First-principles data

## PuAgSrCl$_{6}$ [P-31c]
r2SCAN+U results
chlorine 3p band centre (filled states only, valence band top at zero): -2.81 eV

## Pa2GeSbH2 [P-3m1]
DFT-r2SCAN results
germanium 4p band centre (filled states only, valence band top at zero): -1.82 eV
occupation n_5s per Sb atom: 1.4
antimony 5s band centre (filled states only, valence band top at zero): -9.33 eV
occupation n_5p per Sb atom: 3.2
antimony 5p band centre (filled states only, valence band top at zero): -2.42 eV
occupation n_1s per H atom: 1.0

## MnTl$_{3}$Na$_{3}$Cl$_{8}$ [R-3m]
r2SCAN+U+rVV10 results
chlorine 3p band centre (filled states only, valence band top at zero): -1.93 eV